First-principles data

intermetallic Ba4CaMg5 (space group P4/mmm, no. 123); r2SCAN; closest Mg–Mg contact distance 3.43 Å; shortest Ca–Mg bond length 3.48 Å; shortest Ba–Mg bond length 3.77 Å
SrCoRuP2 (strontium cobalt ruthenium phosphide) (space group I-4m2, no. 119); r2SCAN; shortest Co–P bond length 2.26 Å; shortest Ru–P bond length 2.26 Å; shortest Sr–P bond length 3.24 Å
MgPd2Si (magnesium palladium silicide) (space group Pnma, no. 62); r2SCAN; shortest Pd–Si bond length 2.43 Å; shortest Mg–Si bond length 2.72 Å
ZnBaOTe (space group P63mc, no. 186); r2SCAN+rVV10; shortest Zn–O bond length 1.89 Å; shortest Ba–O bond length 2.58 Å; shortest Zn–Te bond length 2.69 Å
intermetallic La3Cu4Zn2 (space group C2/m, no. 12); r2SCAN; closest Cu–Cu contact distance 2.52 Å; shortest Cu–Zn bond length 2.53 Å; shortest La–Cu bond length 3.10 Å
Ba3Cu2Al7 (space group R-3m); r2SCAN; shortest Cu–Al bond length 2.55 Å; closest Al–Al contact distance 2.96 Å; shortest Ba–Cu bond length 3.43 Å; shortest Ba–Al bond length 3.48 Å
intermetallic Hf2GaAl5 (space group Pbam, no. 55); r2SCAN; closest Al–Al contact distance 2.85 Å; shortest Hf–Ga bond length 2.85 Å
intermetallic U3Pt4 (space group R-3, no. 148); r2SCAN; closest Pt–Pt contact distance 2.85 Å; shortest U–Pt bond length 2.85 Å
intermetallic Ca4Mg3Ag (space group P4/mmm, no. 123); r2SCAN; shortest Ca–Ag bond length 3.25 Å; shortest Ca–Mg bond length 3.41 Å
intermetallic Zr4Ni3Pt (space group Pmm2, no. 25); r2SCAN; closest Ni–Ni contact distance 2.64 Å; shortest Zr–Ni bond length 2.70 Å; shortest Zr–Pt bond length 2.72 Å
NiIrGe2 (nickel iridium germanide) (space group Pmc21, no. 26); r2SCAN; shortest Ni–Ge bond length 2.36 Å; shortest Ir–Ge bond length 2.43 Å
intermetallic Nb5Au (space group Cmmm, no. 65); r2SCAN; closest Nb–Nb contact distance 2.77 Å; shortest Nb–Au bond length 2.88 Å
Sr2NiRh3As4 (space group P-4m2); r2SCAN; shortest Rh–As bond length 2.47 Å; shortest Ni–As bond length 2.49 Å; shortest Sr–As bond length 3.25 Å
CrUS4 (chromium uranium sulfide) (space group P2/m, no. 10); r2SCAN+rVV10; shortest Cr–S bond length 2.41 Å; shortest U–S bond length 2.57 Å
MgRu2P2 (magnesium ruthenium phosphide) (space group I4/mmm, no. 139); r2SCAN; closest P–P contact distance 2.25 Å; shortest Ru–P bond length 2.32 Å; shortest Mg–Ru bond length 3.03 Å
CaSiN2 (space group I-42d); r2SCAN; shortest Si–N bond length 1.75 Å; shortest Ca–N bond length 2.43 Å
Ba2SrWO6 (barium strontium tungsten oxide) (space group I4/m, no. 87); r2SCAN; shortest W–O bond length 1.93 Å; shortest Sr–O bond length 2.42 Å; shortest Ba–O bond length 2.76 Å
La2FeRhSi4 (lanthanum iron rhodium silicide) (space group Amm2, no. 38); r2SCAN; shortest Fe–Si bond length 2.36 Å; shortest Rh–Si bond length 2.36 Å; closest Si–Si contact distance 2.42 Å; shortest La–Si bond length 3.18 Å
Sc8N5 (scandium nitride) (space group R-3m, no. 166); r2SCAN; shortest Sc–N bond length 2.16 Å
TlNp2F8 (thallium neptunium fluoride) (space group C2/m, no. 12); r2SCAN; shortest Np–F bond length 2.32 Å; shortest Tl–F bond length 2.90 Å
Ac3Mn2PuN6 (space group C2/m); r2SCAN; shortest Mn–N bond length 1.77 Å; shortest Pu–N bond length 2.25 Å; shortest Ac–N bond length 2.66 Å
Ti2FeIrSb2 (titanium iron iridium antimonide) (space group R3m, no. 160); r2SCAN; shortest Fe–Sb bond length 2.54 Å; shortest Ti–Fe bond length 2.60 Å; shortest Ti–Ir bond length 2.62 Å
AcPuSe2 (actinium plutonium selenide) (space group R-3m, no. 166); r2SCAN+rVV10; shortest Pu–Se bond length 2.98 Å; shortest Ac–Se bond length 3.13 Å
TlBaTaS4 (thallium barium tantalum sulfide) (space group P21/m, no. 11); r2SCAN+rVV10; shortest Ta–S bond length 2.26 Å; shortest Ba–S bond length 3.15 Å; shortest Tl–S bond length 3.31 Å
ScGeTe4 (space group Cmc21, no. 36); r2SCAN+rVV10; shortest Ge–Te bond length 2.67 Å; closest Te–Te contact distance 2.71 Å; shortest Sc–Te bond length 2.94 Å
intermetallic MnAu4Sn (space group P4/mmm, no. 123); r2SCAN; closest Au–Au contact distance 2.72 Å; shortest Mn–Au bond length 2.77 Å; shortest Au–Sn bond length 2.93 Å
Gd3FeGaS7 (gadolinium iron gallium sulfide) (space group P63, no. 173); r2SCAN; shortest Ga–S bond length 2.24 Å; shortest Fe–S bond length 2.48 Å; shortest Gd–S bond length 2.78 Å
TlAgAuS2 (space group P2/c); r2SCAN; shortest Au–S bond length 2.31 Å; shortest Ag–S bond length 2.63 Å; shortest Tl–S bond length 2.95 Å
CaCr2O6 (space group C2/m); r2SCAN+U; shortest Cr–O bond length 1.59 Å; shortest Ca–O bond length 2.34 Å
Na4PuO5 (sodium plutonium oxide) (space group I4/m, no. 87); r2SCAN; shortest Pu–O bond length 2.00 Å; shortest Na–O bond length 2.33 Å
intermetallic MgTiIrIn (space group P4mm, no. 99); r2SCAN; shortest Ti–Ir bond length 2.60 Å; shortest Mg–Ir bond length 2.77 Å; shortest Ti–In bond length 3.02 Å
intermetallic Ba2Sr2Ca5 (space group C2/m, no. 12); r2SCAN; closest Ca–Ca contact distance 3.82 Å; shortest Ba–Ca bond length 3.87 Å; closest Sr–Sr contact distance 3.98 Å